DFT results

Task: estimate the r²SCAN+rVV10 result for GaSn₂O₃(BO₃) [P1̄, #2].
Answer: formation energy -2.05 eV/atom

Q: What does r2SCAN give for Sc₄TiCo₅ [P4/mmm, #123]?
A: The elastic constant (C11) is 216 GPa, the elastic constant (C12) is 57.0 GPa, the elastic constant (C13) is 59.6 GPa, the elastic constant (C33) is 213 GPa, the elastic constant (C44) is 66.5 GPa and the elastic constant (C66) is 65.9 GPa.

Q: What does r²SCAN+rVV10 with HSE06 band edges give for vanadium incorporated on the indium sublattice in cubic InAs [F4̄3m, #216] (in the growth that favours it most)?
A: The formation energy with Fermi level at valence band top (charge +2) is 1.86 eV, the formation energy with Fermi level at valence band top (charge 0) is 1.24 eV and the formation energy with Fermi level at valence band top (charge -1) is 2.30 eV.

Q: What does r²SCAN+U give for KCoO₂ [I4̄2d, #122]?
A: The energy above hull is 18 meV/atom and the density is 3.66 g/cm³.
When KCoO2 (tetragonal, P4/nmm) is measured, the density is 3.65 g/cm³ (powder, directly measured, not X-ray density).

Task: estimate the r2SCAN result for CdSiP₂ chalcopyrite.
Answer: rms displacement along one axis (Si, 0 K) 4.8 pm, rms displacement along one axis (Si, 300 K) 8.0 pm, rms displacement along one axis (P, 0 K) 4.8 pm, rms displacement along one axis (P, 300 K) 8.6 pm, rms displacement along one axis (Cd, 0 K) 4.4 pm and rms displacement along one axis (Cd, 300 K) 10.8 pm

Q: What does r2SCAN give for YNi₂Cu₄ [I4/mmm, #139]?
A: The field gradient Vzz (Cu) is 4.53 ×10²¹ V/m², the field gradient's asymmetry (Cu) is 0.93, the quadrupole coupling size (Cu) is 24.1 MHz and the highest NQR line (Cu) is 13.7 MHz.

Task: estimate the r²SCAN+rVV10 shifted to the HSE06 gap result for KTcBrCl₆ [C2, #5].
Answer: refractive index at long wavelengths 1.95, electronic permittivity 3.80, refractive index at 589 nm 2.06, birefringence at long wavelengths 0.443, birefringence at 589 nm 0.548 and Abbe number 10

Q: What does r2SCAN give for Mg₄Rh₂GaSi [P6̄m2, #187]?
A: The shear modulus is 47.9 GPa, the Young's modulus is 123 GPa, the Poisson ratio is 0.28, the density is 4.85 g/cm³, the hydrostatic bulk modulus is 86.0 GPa and the universal anisotropy index is 0.42.

Q: What does r²SCAN+U with the gap of HSE06, with independent particles give for CuTiO₃ [Imm2, #44]?
A: The film's extinction coefficient k at 193 nm is 1.46 and the film's refractive index n at 193 nm is 1.92.

Task: estimate the PBEsol+DMFT result for Ru₂NiAl₃ [P4/mmm, #123] (-1.6% uniaxial strain along [001]).
Answer: largest lasting moment of a d shell in the paramagnet 0.073 μB, largest instantaneous moment of a d shell 1.365 μB and mass enhancement of the quasiparticles 1.166

Q: What does r2SCAN give for MgTi3S6 [P-3m1]?
A: The mean field temperature is 547 K and the Curie Weiss temperature is 547 K.

Q: What does r2SCAN give for VNiRuRh [Pmmm, #47]?
A: The absorption of a small sphere in water (400 to 700 nm) is 6.4 μm²/μm³ and the absorption of a small sphere in water (700 to 1350 nm) is 2.0 μm²/μm³.

Q: What does r²SCAN+rVV10 with dielectric-dependent hybrid r²SCAN band edges give for Fd-3m Ge(110) on I-42d ZnSiAs2(110) (remark: not checked against measurements)?
A: The valence offset (film less substrate) is 0.85 eV and the conduction offset (film less substrate) is -0.31 eV.

Task: estimate the r2SCAN result for NiPd₂Cu₂ [C2/m, #12].
Answer: field gradient Vzz (Ni) -3.31 ×10²¹ V/m², field gradient's asymmetry (Ni) 0.26, quadrupole coupling size (Ni) 13.0 MHz, highest NQR line (Ni) 6.55 MHz, field gradient Vzz (Pd) -2.75 ×10²¹ V/m² and field gradient's asymmetry (Pd) 0.24

Task: estimate the r²SCAN+rVV10 result for Pm3̄m HoMg(110)/P3̄m1 Ge₂Sb₂Te₅(0001).
Answer: shortest distance across 2.67 Å and interface dipole -0.49 eV

Q: What does r2SCAN give for PdRhIrO6 [P-31c]?
A: The nearest neighbours (Ir–O) is 1.95 Å, the nearest neighbours (Rh–O) is 1.97 Å and the nearest neighbours (Pd–O) is 2.09 Å.